First-principles data

crystal & space group & theory & remark & result \\
\hline
SnO₂(N₂O₄) & P2₁/c & r²SCAN+rVV10 & - & unit-cell volume (36 atoms) 490.7 Å³; volume per atom 13.63 Å³ \\
Ni2Pd6Zn & Fmmm & DFT (r2SCAN) & - & cell volume (Z = 4) 498.2 Å³ \\
TiWMoCo₅ & Amm2 & DFT (r2SCAN) & doubtful & cell volume V 197.7 Å³; number of formula units Z 2 \\
Cu₃InO₆ & R3̄ & DFT (r2SCAN) & - & unit cell volume (hexagonal axes, Z = 3) 333.0 Å³ \\
Ba2Bi2O2S3 & C2/m & DFT (PBEsol) & - & cell volume V 431.7 Å³; number of formula units Z 2 \\
full-Heusler Fe₂TiSi & - & DFT (r2SCAN) & - & cell volume (Z = 4) 179.8 Å³; volume per atom 11.24 Å³ \\
Nb6GaGe & Pm-3 & DFT (r2SCAN) & - & unit-cell volume (8 atoms) 137.0 Å³ \\
CsTl₂I₂Cl & I4/mmm & r²SCAN+rVV10 & - & volume of the conventional unit cell (Z = 2) 500.3 Å³ \\
A15 Cr₃Pt & - & DFT (PBEsol) & - & unit-cell volume 98.39 Å³; number of atoms in the cell 8 \\
zinc-blende CdTe & F-43m & PET-OMAD-S+D3(BJ) (machine-learned potential) & - & volume of the unit cell 263.7 Å³; number of formula units Z 4; volume per atom 32.96 Å³ \\
Sc8AsP3Te4 & R-3m & PET-OMAD-S (machine-learned potential) & - & cell volume V (hexagonal axes) 1025 Å³; number of formula units Z 3; volume per atom 21.36 Å³ \\
TaIrAl₂ & I4̄m2 & MACE-MPA-0 (machine-learned potential) & - & unit-cell volume (Z = 2) 122.8 Å³ \\
zinc-blende SiSn & - & DFT (PBEsol) & - & unit cell volume 215.7 Å³; number of formula units Z 4 \\
Ba4PdPt3Te4 & C2 & hybrid DFT (HSE06) & - & unit-cell volume (24 atoms) 697.8 Å³ \\
PbMg₄S₅ & I4/mmm & DFT-LDA & - & cell volume V (Z = 2) 381.4 Å³ \\
Cd₂SnS₃ & P3̄m1 & DFT (PBEsol) & - & volume of the conventional unit cell 125.8 Å³; number of formula units Z 1 \\
Y3Ni2 & C2/m & DFT (r2SCAN) & - & unit cell volume 454.0 Å³; number of formula units Z 4; volume per atom 22.70 Å³ \\
Li3Lu2As3 & R-3m & r²SCAN+rVV10 & - & unit cell volume (hexagonal axes, Z = 3) 433.4 Å³ \\
Ti3Pt & Pm-3n & DFT (PBE) & - & unit cell volume (Z = 2) 128.6 Å³ \\
GaSnTe & R-3m & vdW-DF3-opt1 & - & cell volume V (hexagonal axes, Z = 6) 574.0 Å³ \\
Cu₂CdSnTe₃S & Cm & HSE06+D3 & - & unit-cell volume 425.0 Å³; number of formula units Z 2 \\
ZnMnO₂ & R3̄m & DFT (r2SCAN) & - & unit cell volume (hexagonal axes, Z = 3) 123.1 Å³ \\
Mn2AlNbS6 & R3 & PET-OMat-S (machine-learned potential) & - & unit cell volume (hexagonal axes) 545.9 Å³; number of formula units Z 3 \\
Hf₃AlN & Cmcm & r²SCAN+rVV10 & - & unit cell volume (20 atoms) 329.8 Å³ \\